tetragonal ordered Ir2Ge0.5Si0.5 (P4/mmm), in the unit cell of Ni4GeSi by r2SCAN -> lowest ω_opt(Γ) (< 0 if imaginary) 129.5 cm-1
orthorhombic Mg2BO3F (Pnma), vacancy on the B sublattice (VB), in the growth limit that most favours this defect by r2SCAN with HSE06 band edges -> defect formation energy ΔH_D,q (q = +2, E_F = E_V) 1.78 eV, defect formation energy ΔH_D,q (q = +1, E_F = E_V) 2.15 eV, defect formation energy ΔH_D,q (q = 0, E_F = E_V) 4.85 eV, defect formation energy ΔH_D,q (q = -1, E_F = E_V) 7.24 eV, defect formation energy ΔH_D,q (q = -2, E_F = E_V) 10.48 eV, defect formation energy ΔH_D,q (q = -3, E_F = E_V) 14.76 eV